formula; symmetry; method; mean coefficient of linear thermal expansion at T = 300 K [ppm/K]; mean Gruneisen parameter ⟨γ⟩ (300 K); C_P(T = 300 K) [J/(mol K)]; entropy at 298.15 K [J/(mol K)]
ordered Si0.5Ge0.5O2; C222_1; GGA-PBEsol; 16.86; 0.455; 49.65; 53.25
Ir9Ti2Hf; P-3m1; r2SCAN meta-GGA; 6.734; 2.322; 294.6; 411.6
ScY3P4; Pm-3m; GGA-PBEsol; 9.370; 1.474; 183.04; 213.28
PtAgMg2Sb2; P-4m2; r2SCAN meta-GGA; 13.41; 1.754; 146.82; 221.76